[r2SCAN meta-GGA] Ca6Cu2Zn [Immm, orthorhombic]: magnetic moment per atom = 0.06 μ_B/atom
[r2SCAN+rVV10] K2Y2PaSe6 [C2/m, monoclinic]: magnetic moment per atom = 0.09 μ_B/atom